First-principles data

When potassium tetrasilicate (P212121, #19) is calculated with r2SCAN, the unit cell volume (Z = 4) is 812.4 Å³ and the volume per atom is 13.54 Å³.
When KVN2 (Fd-3m, #227) is calculated with HSE06, the cell volume (32 atoms) is 546.4 Å³.
We ran HSE06 on Pd3HfSe5 (R3, #146) and found that its unit cell volume (hexagonal axes, 27 atoms) is 528.7 Å³.
We ran PBEsol on MgNbRuNi (F-43m, #216) and found that its conventional cell volume is 230.2 Å³ and its number of atoms in the cell is 16.